Compound	Space group	Functional	Result
Cu₂Si	Cmcm	r²SCAN	conventional cell volume 142.8 Å³; number of atoms in the cell 12
Fe₂Ga₃Al₅	P4/nmm	r²SCAN	volume of the conventional unit cell (20 atoms) 293.4 Å³; volume per atom 14.67 Å³
TiOCl	Pmmn	BEEF-vdW	cell volume V (6 atoms) 108.5 Å³; volume per atom 18.08 Å³
FeIr₅	Cmmm	r²SCAN	cell volume V 167.0 Å³; number of formula units Z 2; volume per atom 13.92 Å³